Simulation summary

Within r²SCAN, Ba3In3Sn8 (space group Immm) is found to have a spectral width of the hyperbolic regime of 0.00 eV and a mean interband ε″ (800–2500 nm) of 48.
Within r²SCAN, YScPtAg (space group P4mm) is found to have a spectral width of the hyperbolic regime of 0.00 eV and a mean interband ε″ (800–2500 nm) of 18.
Within r²SCAN, HfZr2NbN (space group P4/mmm) is found to have a spectral width of the hyperbolic regime of 0.00 eV and a mean interband ε″ (800–2500 nm) of 36.
Within r²SCAN, Y4Ru2Au (space group R-3m) is found to have a spectral width of the hyperbolic regime of 0.00 eV and a mean interband ε″ (800–2500 nm) of 37.
Within r²SCAN, BaYNi2P2 (space group P-3m1) is found to have a spectral width of the hyperbolic regime of 0.09 eV and a mean interband ε″ (800–2500 nm) of 21.
Y2RuZn16 (space group R3m) was studied in r²SCAN, where its spectral width of the hyperbolic regime equals 0.00 eV and its mean interband ε″ (800–2500 nm) equals 58.
Nb4Rh5In (space group P4/mmm) was studied in r²SCAN, where its spectral width of the hyperbolic regime equals 0.00 eV and its mean interband ε″ (800–2500 nm) equals 32.
BaAg4Zn4 (space group I4/m) was studied in r²SCAN, where its spectral width of the hyperbolic regime equals 0.00 eV and its mean interband ε″ (800–2500 nm) equals 48.